With HSE06, we obtain for tetradymite-type Bi2Te2Se a computed minimum vertical gap between the valence and conduction bands of 0.76 eV. In experiments on Bi2Te2Se (R-3m), the band gap is 0.3 eV (n-type). Calculations on BiP4O12 [C2/c] with r²SCAN yield an average phonon frequency of 508 cm^-1, a TD derived from the average phonon frequency of 975 K, a largest phonon DOS gap of 99 cm^-1, a ZPE of 94.6 meV atom⁻¹ and a specific heat cv at 298 K of 0.513 J/g·K.